{"formula": "tetragonal Ca2FeNi3P4", "sg": "P-4m2", "xc": "r2SCAN", "hull distance [meV atom⁻¹]": 39, "cohesive energy (E_coh) [eV per atom]": 4.48, "total density of states (TDOS) at EF [per eV per atom]": 0.43, "band-structure Sommerfeld coefficient γ_band [mJ/(mol K²)]": 10.1, "mass per unit volume [g/cc]": 4.97}